Calculations on Rh2Ge (Pnma) with DFT-r2SCAN yield a cell volume V (Z = 4) of 166.9 Å³. Calculations on Ag2 Ba2 In1 (Immm) with DFT-r2SCAN yield a unit cell volume of 315.9 Å³ and a number of atoms in the cell of 10. Calculations on Be3 S2 Se1 (Pmc2_1) with DFT-HSE06 yield a cell volume of 365.0 Å³ and a number of formula units Z of 4. Calculations on C1 Nb2 (P-3m1) with PET-MAD-S 1.6 (machine-learned potential) yield a unit cell volume (3 atoms) of 42.53 Å³ and a volume per atom of 14.18 Å³. Calculations on Mo4 S7 Te1 (R3m) with rev-vdW-DF2 yield a unit cell volume (hexagonal axes) of 683.5 Å³ and a number of formula units Z of 3. Calculations on Br8 Cs4 K3 Li1 (R-3m) with r2SCAN+rVV10 yield a volume of the unit cell (hexagonal axes) of 1851 Å³, a number of formula units Z of 3 and a volume per atom of 38.56 Å³. Calculations on Ga5 Rh1 Sc1 (P4/mmm) with DFT-r2SCAN yield a volume of the conventional unit cell of 117.5 Å³, a number of formula units Z of 1 and a volume per atom of 16.79 Å³. With SevenNet-l3i5 (machine-learned potential), we obtain for cubic CoGe a cell volume V (Z = 4) of 100.1 Å³ and a volume per atom of 12.51 Å³. With DFT-PBE, we obtain for HfTiSi2O8 (P2) a cell volume (12 atoms) of 129.1 Å³. With DFT-PBE, we obtain for As2 Cr1 Fe1 P6 (C2/c) a unit cell volume (Z = 4) of 648.4 Å³ and a volume per atom of 16.21 Å³. With DFT-HSE06, we obtain for Bi1 Nb1 O4 (I4_1/a) a cell volume V of 320.5 Å³ and a number of atoms in the cell of 24. With DFT-PBEsol, we obtain for Fe1 Mn1 Ni5 Pt1 (Pmmm) a cell volume (8 atoms) of 91.31 Å³. With r2SCAN+U, we obtain for Li6Mg3CrGe2O12 (Pm) a volume of the unit cell (48 atoms) of 516.0 Å³. Calculations on 312 MAX phase Hf3SnC2 with DFT-r2SCAN yield a unit cell volume of 188.6 Å³ and a number of formula units Z of 2. Calculations on F48 Ge3 S8 Tc1 (C2/m) with r2SCAN+rVV10 yield a conventional cell volume (120 atoms) of 1697 Å³. With DFT-r2SCAN, we obtain for H6 K1 Li2 Sr1 (Fm-3m) a unit-cell volume of 459.6 Å³, a number of formula units Z of 4 and a volume per atom of 11.49 Å³. Calculations on NbGa3 (I4/mmm) with DFT-r2SCAN yield a volume of the conventional unit cell (Z = 2) of 125.4 Å³ and a volume per atom of 15.68 Å³. Calculations on inverse perovskite Ba3SiO with DFT-HSE06 yield a unit cell volume of 616.0 Å³ and a number of atoms in the cell of 20. With r2SCAN+SOC, we obtain for Au1 Cu2 Zn1 (I4/mmm) a unit cell volume of 108.0 Å³ and a number of formula units Z of 2. With DFT-PBEsol, we obtain for Ca1 Zn1 (Pm-3m) a unit cell volume of 47.09 Å³, a number of formula units Z of 1 and a volume per atom of 23.54 Å³. With DFT-PBEsol, we obtain for Au2 Ir4 K1 Sc5 (P4/mmm) a unit-cell volume (12 atoms) of 217.2 Å³ and a volume per atom of 18.10 Å³. Calculations on B1 HfN with DFT (LDA) yield a unit-cell volume of 87.95 Å³ and a number of atoms in the cell of 8. Calculations on Nb1 W1 (Amm2) with DFT-r2SCAN yield a volume of the conventional unit cell of 268.1 Å³ and a number of atoms in the cell of 16. Calculations on LiFeAlH6 (R3) with DFT-r2SCAN yield a conventional cell volume (hexagonal axes) of 194.4 Å³ and a number of formula units Z of 3. Calculations on B2 Co1 Fe1 (Pmc2_1) with DFT-r2SCAN yield a cell volume (8 atoms) of 62.32 Å³. With r2SCAN+U, we obtain for CrSbO4 (Cmmm) a volume of the conventional unit cell (Z = 2) of 129.6 Å³. With DFT-r2SCAN, we obtain for C1 O3 Tl2 (Cm) a unit-cell volume (Z = 2) of 229.9 Å³. Calculations on Cu1 La2 Sr1 (P4mm) with SG4 yield a volume of the conventional unit cell (Z = 1) of 124.9 Å³ and a volume per atom of 31.23 Å³. With MACE-MPA-0 (machine-learned potential), we obtain for delta′-NbN a unit cell volume (Z = 2) of 43.48 Å³. Calculations on Hf1 O6 Sr2 Ti1 (P4/m) with MACE-MPA-0+D3(BJ) (machine-learned potential) yield a cell volume (10 atoms) of 128.6 Å³. With rev-vdW-DF2, we obtain for Fe1 Mn1 Se1 Te1 (Pmm2) a cell volume V of 79.04 Å³, a number of formula units Z of 1 and a volume per atom of 19.76 Å³. With DFT-PBEsol, we obtain for Ba1 Si16 Sr7 (Pm) a cell volume V of 600.5 Å³ and a number of formula units Z of 1.